At the r²SCAN+rVV10 level, Mg11Bi8 (P-3m1) shows a bulk modulus of 35 GPa. At the DFT (r2SCAN) level, tetragonal U₂RuC₂ (I4/mmm, no. 139) shows a bulk modulus of 184 GPa. According to DFT (r2SCAN), tetragonal GdBi₂O₄I (P4/mmm, no. 123) has a bulk modulus of 71 GPa. At the PET-OMAD-S (machine-learned potential) level, trigonal ordered Hg₀.₅Zn₀.₅Se (P3m1, no. 156) shows a bulk modulus of 55 GPa.